Computed values

La2AgAuIn2Ga4 (C2)
functional: r²SCAN
unit cell volume (20 atoms): 443.6 Å³
volume per atom: 22.18 Å³

CrTi3S6 (R-3)
functional: r²SCAN
unit cell volume (hexagonal axes): 531.3 Å³
number of formula units Z: 3

ZrNbC2 (R-3m)
functional: SevenNet-0 (machine-learned potential)
unit cell volume (hexagonal axes): 146.6 Å³
number of formula units Z: 3

Ni<sub>8</sub>Mn<sub>2</sub>NdSm (Pmmm)
functional: PBE
unit cell volume (12 atoms): 173.2 Å³

AlFeGe<sub>2</sub> (P4<sub>2</sub>/mnm)
functional: r²SCAN
unit cell volume (16 atoms): 260.2 Å³

CuV (P4/mmm)
functional: optPBE-vdW
unit cell volume: 25.40 Å³
number of atoms in the cell: 2
volume per atom: 12.70 Å³

YPtGe (Imm2)
functional: r²SCAN
unit cell volume: 234.1 Å³
number of formula units Z: 4

Zn<sub>9</sub>Te<sub>2</sub>SeC<sub>9</sub> (P-62m)
functional: PBEsol
unit cell volume: 280.7 Å³
number of atoms in the cell: 21
volume per atom: 13.36 Å³

MgCuBe<sub>4</sub> (F-43m)
functional: PBE
unit cell volume: 244.4 Å³
number of atoms in the cell: 24

TlTh<sub>2</sub>C<sub>2</sub>Te<sub>2</sub> (C2/m)
functional: r2SCAN+rVV10
unit cell volume: 367.8 Å³
number of atoms in the cell: 14

AlFeMn (P4/nmm)
functional: r²SCAN
unit cell volume (6 atoms): 80.34 Å³

Li<sub>2</sub>CsCl<sub>2</sub>I (P2<sub>1</sub>/m)
functional: vdW-DF-cx
unit cell volume (Z = 2): 366.1 Å³
volume per atom: 30.51 Å³

MgZnH2F2 (Cmmm)
functional: PBEsol
unit cell volume: 125.3 Å³
number of formula units Z: 2

PbCaBa<sub>2</sub>O (P4/mmm)
functional: PBE
unit cell volume (5 atoms): 154.1 Å³
volume per atom: 30.82 Å³

Bi<sub>3</sub>Ba<sub>5</sub>Cl (I4/mcm)
functional: r2SCAN+rVV10
unit cell volume (36 atoms): 1526 Å³

TaTi<sub>2</sub>Zr<sub>3</sub>N<sub>6</sub> (C2/m)
functional: PET-OMAD-S (machine-learned potential)
unit cell volume (Z = 2): 257.4 Å³